K2 Np2 Se6 U1 (space group #12) by r²SCAN+rVV10 => ΔE_hull 11 meV per atom, cohesive energy 4.80 eV per atom, mass density 5.89 g/cm³, E_form (SOC) -1.684 eV per atom
Ti3MoC3 (space group Cmcm), (001) surface, 6.4 Å film by hybrid DFT (HSE06) => computed band gap Eg 0.0 eV
RbYO2 (space group R-3m), Rb vacancy by r²SCAN with HSE06 band edges (remark: further charges may be stable) => unpaired electron number in the q = 0 state 1, unpaired electron number in the q = -1 state 0.00
Ga16 S31 Sr8 (space group #1) by r²SCAN+U ΔSCF, scaled to measurement => estimated lowest 4f→5d absorption energy of Ce³⁺ 2.76 eV
Ga1 Ir2 Sb1 Ta2 (space group #122) by DFT (r2SCAN) => stiffness coefficient c11 293 GPa, stiffness coefficient c12 158 GPa, stiffness coefficient c13 157 GPa, stiffness coefficient c33 289 GPa, stiffness coefficient c44 94.7 GPa, stiffness coefficient c66 96.2 GPa
Heusler YPd2Sn by DFT (r2SCAN) => lowest zone-center optical phonon frequency (negative if imaginary) 60.16 cm⁻¹
TaMnFeSi (space group F-43m) by DFT (r2SCAN) => splitting of the top two valence bands 0.00 eV
Ga2 Hf1 N4 Zn1 (space group #121), temperature: 300 by DFT (r2SCAN) => maximum directional lattice thermal conductivity at 300 K from the Boltzmann transport equation with r2SCAN 46.37 W/m·K, isotopically pure average lattice thermal conductivity at 300 K (r2SCAN, BTE) 49.06 W/m·K, τ_4ph⁻¹/τ_tot⁻¹ for heat-carrying modes (r2SCAN-BTE, T = 300 K) 3.8 %, phonon mean free path at 50% cumulative lattice thermal conductivity at 300 K (BTE, r2SCAN) 140.2 nm, aa component of the lattice thermal conductivity tensor at 300 K (BTE with r2SCAN force constants) 46.37 W/m·K, lattice contribution to the thermal conductivity along b at 300 K (Boltzmann transport, r2SCAN meta-GGA) 46.37 W/m·K
CdW on a-HfO2 by r²SCAN with HSE06 band edges (remark: a learned potential made the glass; doubtful) => ΦBp 4.076 eV
SrSnO3 (strontium stannate) (space group #74) by DFT (r2SCAN) => frequency of the most intense IR-active phonon 635 cm⁻¹, absolute infrared intensity of the most intense band 508 km/mol, sum of IR intensities 3682 km/mol, largest ωLO among the polar modes 748 cm⁻¹
Ca1 Se1 Te3 Zn3 (space group #160), +1.6% (0001) biaxial strain, out-of-plane dimension fixed by DFT (PBEsol) => lowest zone-center optical phonon frequency (negative if imaginary) 21.77 cm⁻¹
Ba1 Ga1 La1 O4 (space group #19) by DFT (r2SCAN) => modulus of rigidity (G) 49.1 GPa, elastic modulus 128 GPa, Poisson's ratio ν 0.30, mass density 6.33 g/cm³, bulk modulus 106 GPa, universal anisotropy 0.34
Ni1 P1 W1 (space group #189) by DFT (r2SCAN) => ωp 2.90 eV, root mean square (RMS) electron velocity on the Fermi surface 2.12 ×10⁵ m/s, ρλ 15.7 ×10⁻¹⁶ Ω m², lowest free-carrier plasma energy 2.87 eV, maximum plasma frequency 2.97 eV, best-axis ρλ 15.5 ×10⁻¹⁶ Ω m²
PbSe(110) covered by SrO(100) by r²SCAN+rVV10 => ideal work of separation 0.539 J/m2, minimum atom–atom distance between film and substrate 2.33 Å, dipole potential step across the interface -1.32 eV
B2 Cr1 In1 O6 (space group #148) by r²SCAN+U => cell volume per atom 10 Å³ per atom
KNpVBr6 (space group P-31c) by hybrid DFT (HSE06) => computed minimum direct energy gap 3.75 eV